Crystal, Symmetry, Method, Calculated Eg^dir − Eg (optimally tuned hybrid) [eV]
elpasolite YNaCs2F6, -, "an optimally tuned hybrid (PBE-based, with a spin-orbit correction)", 0.00
hexagonal SrCs2P6, "P6/m, hexagonal", "an optimally tuned hybrid (PBE-based, with a spin-orbit correction)", 0.00